First-principles data

## Ti₂Nb₅ (I4/mmm)
r²SCAN results
total magnetic moment per atom: 0.00 Bohr magnetons per atom

## Ti₈NiRh₃ (P4/mmm)
r²SCAN results
average partial charge on nickel by Bader partitioning: -1.44 e
average partial charge on rhodium by Bader partitioning: -1.60 e

## VWPd₆ (P6̄m2)
r²SCAN results
computed band gap: 0.00 eV

## Ba2PbF8 (Cm)
r²SCAN results
computed band gap: 3.05 eV

## La2YGe2 (P4/mbm)
r²SCAN results
fractional change in magnetic moment per fractional change in volume: 0.11
bulk modulus −V(∂P/∂V): 62.6 GPa

## NaCaTmBr₆ (P3̄1c)
r2SCAN+rVV10 results
remark: 4f levels left out
E_hull: 0.0 meV/atom
mass density: 4.19 g/cm³

## Zn₂CrAl₃O₈ (R3̄m)
HSE results
remark: doubtful: it includes the strain energy of another functional's geometry
E_f: -2.65 eV per atom

## AgIn3P2Se2 (P-4m2), Ni on In's site, site 1d at 0 0 0.5, in the growth that favours it most
r2SCAN+rVV10 with HSE06 band edges results
remark: further charges may be stable
formation energy at the VBM for charge state -1: 2.50 eV
formation energy at the VBM for charge state -2: 3.65 eV
formation energy at the VBM for charge state -3: 5.22 eV

## YRhSi (P21/c)
r²SCAN results
bare Drude plasma energy: 2.22 eV
minimum unscreened plasma energy over polarizations: 1.97 eV
lowest plasmon frequency: 15.79 eV
solar-weighted absorptance of an optically thick sample: 49 %
visible transmittance T_vis at a film thickness of 10 nm: 27 %
hyperbolic bandwidth: 0.00 eV

## TaCu₂Pd (Pmmn)
PET-OMat-S (machine-learned potential) results
modulus of rigidity (Hill average): 68.94 GPa
Young's modulus E in the Hill approximation: 182.2 GPa
maximum zone-centre vibrational frequency of the computational cell: 230.0 cm^-1
Poisson's ratio (Hill): 0.322
longitudinal wave speed c_L in a polycrystal: 4.643 km s⁻¹
v_t (polycrystal): 2.380 km s⁻¹

## Co₃Pt₁₂Zn (P4/mmm)
r²SCAN results
computed band-gap energy (incl. SOC): 0.00 eV

## MgZr2N3 (I4/mmm), spin-orbit: if heavy
phonons alone in r2SCAN, at 300 K results
phonon-limited electrical resistivity at 300 K (r2SCAN, including any spin-orbit correction): 19.65 μΩ cm
electronic mean free path ℓ at T = 300 K from r²SCAN, with any spin–orbit coupling correction included: 7.9 nm